Calculated properties

Within r²SCAN, La$_{4}$SbSn$_{2}$ (100) (space group I-42d) (remark: on the second side of (100), next to La) is found to have a kinetic barrier to dissociation of surface-bound CH$_{4}$ with the r2SCAN meta-GGA of 0.86 eV, a dissociative adsorption barrier of gas-phase CH$_{4}$ (r2SCAN) of 0.664 eV, a final-state energy for CH$_{4}$ dissociation onto adjacent sites (r2SCAN) of -0.74 eV and an E$_{TS}$ for CH$_{4}$ dissociation in r2SCAN of 0.66 eV.